DFT results

According to r2SCAN meta-GGA, MgHgGe2P4 [I-4] has a conventional cell volume (16 atoms) of 354.3 Å³.

At the DFT (PBE) level, Cs$_{2}$SiF$_{6}$ [Fm$\bar{3}$m] shows a conventional cell volume (36 atoms) of 751.5 Å³ and a volume per atom of 20.88 Å³.

At the DFT (PBEsol) level, Ni$_{4}$Cu$_{5}$Al$_{3}$ [P3m1] shows a unit cell volume (Z = 1) of 137.8 Å³.

At the LAK level, ordered Mg$_{4.75}$Zn$_{5.25}$AlSi$_{10}$P$_{21}$ [C2] shows a unit-cell volume of 6811 Å³ and a number of atoms in the cell of 336.

At the PET-OMAD-S (machine-learned potential) level, SiGe [P6$_{3}$/mmc] shows a conventional cell volume of 70.34 Å³ and a number of formula units Z of 2.

According to GFN1-xTB (tight binding), Ti8C2N3 [C2/m] has a volume of the conventional unit cell (Z = 2) of 299.2 Å³.

At the r2SCAN meta-GGA level, CaPdZnAl [R3m] shows a conventional cell volume (hexagonal axes) of 251.8 Å³ and a number of formula units Z of 3.

According to HSE06 hybrid DFT, LaRuSn [P4/nmm] has a cell volume (6 atoms) of 150.8 Å³ and a volume per atom of 25.13 Å³.

At the MACE-MPA-0 (machine-learned potential) level, InGaAl3As5 [R3m] shows a unit cell volume (hexagonal axes) of 736.5 Å³, a number of formula units Z of 3 and a volume per atom of 24.55 Å³.

According to r2SCAN meta-GGA, KAgMg2F6 [P4/mmm] has a unit-cell volume (Z = 1) of 122.8 Å³ and a volume per atom of 12.28 Å³.

At the r2SCAN meta-GGA level, YCuO$_{3}$ [R$\bar{3}$c] shows a conventional cell volume (hexagonal axes) of 318.9 Å³ and a number of atoms in the cell of 30.

According to r2SCAN meta-GGA, La$_{2}$Tl [P$\bar{6}$m2] has a unit cell volume of 199.0 Å³ and a number of formula units Z of 2.

At the B3LYP level, Y4In3Ga(AsO4)8 [I-42m] shows a unit cell volume (96 atoms) of 1230 Å³ and a volume per atom of 12.81 Å³.

At the PET-OMat-S (machine-learned potential) level, RuPd$_{8}$ [I4/mmm] shows a unit cell volume of 272.7 Å³, a number of formula units Z of 2 and a volume per atom of 15.15 Å³.

At the PET-MAD-S 1.6 (machine-learned potential) level, CaAgBi$_{2}$ [P4/nmm] shows a volume of the conventional unit cell of 216.6 Å³ and a number of formula units Z of 2.

According to r2SCAN meta-GGA, TaMo9 [P21/m] has a cell volume (20 atoms) of 316.8 Å³ and a volume per atom of 15.84 Å³.

At the r2SCAN meta-GGA level, Mg$_{3}$Pt$_{3}$ZnGe$_{3}$ [P3m1] shows a conventional cell volume of 174.2 Å³, a number of formula units Z of 1 and a volume per atom of 17.42 Å³.

At the r2SCAN meta-GGA level, YAg2Al2 [I4/mmm] shows a cell volume V (10 atoms) of 199.5 Å³ and a volume per atom of 19.95 Å³.

According to BLYP, rock-salt AgF [Fm-3m] has a cell volume of 133.0 Å³ and a number of atoms in the cell of 8.

According to DFT (PBE), In [I4/mmm] has a unit-cell volume of 54.21 Å³ and a number of atoms in the cell of 2.

According to r2SCAN+rVV10, K2SrZrTe4 [P2/m] has a conventional cell volume of 283.8 Å³ and a number of atoms in the cell of 8.

At the DFT (PBEsol) level, zircon-type HfSiO$_{4}$ shows a volume of the unit cell of 258.5 Å³ and a number of atoms in the cell of 24.

According to PBE+D3(BJ), GeSSe [C2/m] has a unit cell volume of 249.9 Å³, a number of atoms in the cell of 12 and a volume per atom of 20.82 Å³.

According to r2SCAN meta-GGA, K$_{2}$RbSc$_{3}$S$_{6}$ [Cm] has a cell volume V (Z = 2) of 566.5 Å³.

According to DFT (PBEsol), SnSi2Ge3 [Cm] has a volume of the conventional unit cell of 281.5 Å³ and a number of atoms in the cell of 12.

At the DFT (PBEsol) level, PdPtSbBi [P3m1] shows a volume of the unit cell (4 atoms) of 85.53 Å³.

At the r2SCAN meta-GGA level, Ho$_{4}$Zr$_{3}$O$_{12}$ [P$\bar{1}$] shows a unit-cell volume (19 atoms) of 248.1 Å³ and a volume per atom of 13.06 Å³.

According to DFT (PBEsol), ordered Sn$_{0.25}$Si$_{0.75}$O$_{2}$ [P3m1] has a unit cell volume (12 atoms) of 234.5 Å³ and a volume per atom of 19.54 Å³.

At the r2SCAN+rVV10 level, NdMgSnSb [P4/nmm] shows a unit cell volume of 211.9 Å³, a number of atoms in the cell of 8 and a volume per atom of 26.49 Å³.

According to r2SCAN meta-GGA, Nb$_{2}$NiOs$_{5}$ [Cmcm] has a volume of the unit cell (32 atoms) of 464.0 Å³ and a volume per atom of 14.50 Å³.

According to PET-OMat-S (machine-learned potential), RuCo$_{2}$NiAl$_{4}$ [P4/mmm] has a unit cell volume of 98.16 Å³ and a number of formula units Z of 1.

According to r2SCAN+rVV10, Li$_{2}$Ga$_{2}$GeS$_{6}$ [Fdd2] has a cell volume (88 atoms) of 1886 Å³ and a volume per atom of 21.43 Å³.